Simulation summary

Formula & Space group & System & Functional & Median mean free path (MFP) of heat-conducting phonons [nm] & κ-weighted median phonon speed [km/s] & Median phonon scattering time for heat-carrying modes [ps] \\
\hline
monoclinic Ba3LaS4 & P2/c & evaluated at temperature T = 300 K & r2SCAN+rVV10 & 87 & 2.1 & 39 \\
MgHgO2 & R-3m & at 300 K & r²SCAN & 40 & 3.9 & 15 \\
tetragonal As2CuO2Y2Zn & P-4m2 & evaluated at temperature T = 600 K & r²SCAN & 2.9 & 2.6 & 1.4 \\
Ca2Nb2O7 & P-1 & at 600 K & r²SCAN & 6.6 & 2.7 & 2.2 \\
cubic O7Pt2Sc2 & Fd-3m & evaluated at temperature T = 300 K & r²SCAN & 210 & 3.8 & 35 \\
monoclinic AgO6SnTe & C2/c & evaluated at temperature T = 300 K & r²SCAN & 42 & 2.5 & 17 \\
cubic AgMgP & F-43m & evaluated at temperature T = 300 K & r²SCAN & 60 & 2.3 & 26 \\
trigonal InO6TeY & P-31c & evaluated at temperature T = 300 K & r²SCAN & 65 & 3.0 & 16 \\
stannite CdCu2GeS4 & - & evaluated at temperature T = 300 K & r²SCAN & 110 & 2.4 & 42 \\
trigonal CaIr2P2 & P3221 & evaluated at temperature T = 300 K & r²SCAN & 54 & 2.2 & 21 \\
monoclinic Fe6Ge5 & C2/m & evaluated at temperature T = 300 K & r²SCAN & 12 & 2.6 & 4.2 \\
BaCe2CoS5 & I4/mcm & at 300 K & r²SCAN & 13 & 2.3 & 5.7 \\
orthorhombic AlNOZn & Pca21 & evaluated at temperature T = 300 K & r²SCAN & 310 & 3.9 & 62 \\
monoclinic NdO4Ta & C2/c & evaluated at temperature T = 300 K & r²SCAN & 17 & 2.7 & 6.0 \\
orthorhombic P4Sr3 & Fdd2 & evaluated at temperature T = 600 K & r2SCAN+rVV10 & 23 & 2.7 & 7.8 \\
SbO(AsO4) & C2/c & at 300 K & r²SCAN & 53 & 3.2 & 14 \\